Calculated properties

Ni5AlAs (space group P4/mmm) by PBEsol+DMFT => γ 3.206 mJ/(mol K²)
Cr2FeIr8 (space group C2/m) by r2SCAN => ΔE_hull 64 meV atom⁻¹, crystal binding energy relative to isolated atoms 6.40 eV/atom, DOS at EF 0.76 per eV per atom, bare Sommerfeld coefficient 19.8 mJ/(mol K²), mass density 18.59 g/cc, heat of formation with spin-orbit effects included -0.161 eV/atom
PtPd2Tl (space group P4/mmm) by PBEsol+DMFT => γ 6.416 mJ/(mol K²)
B2 PdBe (space group Pm-3m) by r²SCAN, harmonic => upper-to-lower edge frequency ratio of the lowest phonon band gap (r2SCAN, 1 if no gap) 1.67, r2SCAN-calculated energy of zero-point motion 49.5 meV atom⁻¹, r2SCAN phonon entropy Sph(298 K) 48.6 J/(mol K)